CeN4Sr2Zr (space group No. 13), superlattice with 2/2 periodicity
functional: DFT (PBEsol)
remark: doubtful
mean electron effective mass: 0.43 m_e

Mg3O4V (space group No. 65)
functional: r2SCAN+U
rms displacement along one axis at 0 K (Mg): 0.047 Å
rms displacement along one axis at 0 K (V): 0.037 Å
rms displacement along one axis at 0 K (O): 0.051 Å

AuLaSe3Sr (space group No. 62)
functional: r2SCAN+rVV10
energy above hull: 68 meV/atom
cohesive energy: 4.76 eV/atom
density: 6.80 g/cm³
formation energy with spin-orbit coupling: -1.746 eV/atom

C10H12Cl4MnN2 (space group No. 2)
functional: r2SCAN+rVV10
other spins edge below the valence band top: 1.41 eV
other spins edge above the conduction band bottom: 0.00 eV

Cu2LiS3SeV (space group No. 8)
functional: DFT (PBEsol)
shear modulus (Hill average): 13.50 GPa
Young's modulus (Hill average): 34.85 GPa
highest zone-centre vibration of the computed cell: 469.9 cm⁻¹
energy of mixing from Cu3VS3Se and Li3VS3Se in the R3m structure: -5.184 meV/atom
Poisson's ratio (Hill average): 0.290
longitudinal speed of sound in a polycrystal: 3.604 km/s

Hg2SnSiP4 (space group I-4)
functional: r2SCAN meta-GGA
lowest optical phonon at the zone centre (negative if imaginary): 39.48 cm⁻¹

B2MnO8Si2 (space group No. 150)
functional: r2SCAN+U
formation energy: -2.8 eV/atom

Fe3C(010) (Pnma)/Ta2N(0001) (P-31m) interface
functional: r2SCAN+rVV10
work of separation: 5.23 J/m²
shortest distance across: 2.12 Å
contact potential: -0.69 eV

Br5CrLi2O (space group No. 8)
functional: PBEsol+U
net magnetic moment: 0.1 μB/atom

In2Mo15Se19 (space group R-3c)
functional: r2SCAN meta-GGA
states at the Fermi level: 0.51 per eV per atom

Ti2MnIr2CoAl2 (space group P-4m2), neutral Co-on-Mn antisite, 32-atom cell
functional: DFT (PBEsol)
density of states within about 0.4 eV of the Fermi level: 0.360 states/eV per atom
spin polarisation near the Fermi level: 28.92 %
net spin moment of the cell: 2.039 μB
largest spin moment on one atom: 0.669 μB

Ag6AlZn (space group No. 123)
functional: r2SCAN meta-GGA
interband ε2 (3 eV): 5.0
interband ε2 (5 eV): 3.7